crystal  space group  functional  result
elpasolite Cs2LiLaBr6  Fm-3m  DFT (LDA)  volume of the conventional unit cell 1308 Å³; number of atoms in the cell 40
Cd4ZnGaN2  P-6m2  PET-OMat-S (machine-learned potential)  volume of the conventional unit cell (Z = 1) 142.2 Å³
Au7Zn  P2/m, No. 10  MACE-MPA-0 (machine-learned potential)  volume of the conventional unit cell (8 atoms) 141.9 Å³; volume per atom 17.74 Å³
Ca2MgAu2Ga3  Cm, No. 8  DFT-r2SCAN  volume of the conventional unit cell (Z = 2) 327.8 Å³
Nb11Ru  Immm, No. 71  DFT-HSE06  volume of the conventional unit cell (Z = 2) 416.5 Å³
Mg3Zr2TiN6  C2/m, No. 12  DFT-r2SCAN  volume of the conventional unit cell 262.3 Å³; number of formula units Z 2
KPd2Br4Cl  Cc  r2SCAN+rVV10  volume of the conventional unit cell (32 atoms) 904.0 Å³; volume per atom 28.25 Å³
CdTe (cadmium(II) telluride)  P63/m, No. 176  r2SCAN+rVV10  volume of the conventional unit cell 509.2 Å³; number of atoms in the cell 12; volume per atom 42.43 Å³
RbTlCuI3  Cmcm, No. 63  r2SCAN+rVV10  volume of the conventional unit cell (24 atoms) 917.0 Å³
ScIn2N3  Immm, No. 71  DFT-HSE06  volume of the conventional unit cell (12 atoms) 145.4 Å³
RuGe  Pm-3m, No. 221  DFT (LDA)  volume of the conventional unit cell (2 atoms) 26.43 Å³
Hf2TaNbV8  R3m, No. 160  PW91  volume of the conventional unit cell (hexagonal axes) 568.6 Å³; number of formula units Z 3
SrCuSb2O5  P-31m  DFT-r2SCAN  volume of the conventional unit cell 863.5 Å³; number of atoms in the cell 54
hexagonal molybdenum monophosphide  -  AM05  volume of the conventional unit cell (Z = 1) 28.07 Å³
LiTl2FeCl6  Fm-3m, No. 225  r2SCAN+U+rVV10  volume of the conventional unit cell 933.2 Å³; number of atoms in the cell 40
BaAuO2  C2/m, No. 12  rVV10  volume of the conventional unit cell 296.5 Å³; number of atoms in the cell 16
germanium-II  -  GFN1-xTB (tight binding)  volume of the conventional unit cell (4 atoms) 76.82 Å³
NaCaCuCl4  P4122, No. 91  DFT-r2SCAN  volume of the conventional unit cell (Z = 4) 659.4 Å³; volume per atom 23.55 Å³
ScPt2Cd  P4/mmm, No. 123  DFT (LDA)  volume of the conventional unit cell 65.65 Å³; number of atoms in the cell 4
Nb8Fe9Al7  R-3m, No. 166  DFT-r2SCAN  volume of the conventional unit cell (hexagonal axes, Z = 3) 1041 Å³
WZnAl2  I-4m2, No. 119  MS-PBEl  volume of the conventional unit cell (8 atoms) 116.5 Å³
CuSiO3 (copper(II) metasilicate)  Pmn21, No. 31  SevenNet-l3i5 (machine-learned potential)  volume of the conventional unit cell 137.4 Å³; number of formula units Z 2
Ti2V2Mn  I4/mmm, No. 139  DFT-r2SCAN  volume of the conventional unit cell 140.3 Å³; number of atoms in the cell 10
PdCoSb4  P21/c, No. 14  DFT-PBEsol  volume of the conventional unit cell (Z = 2) 251.7 Å³